Simulation summary

| compound | functional | lowest zone-center optical phonon frequency (negative if imaginary) [cm⁻¹] |
|---|---|---|
| stannite Ag2ZnSnS4 | CAM-B3LYP | 54.67 |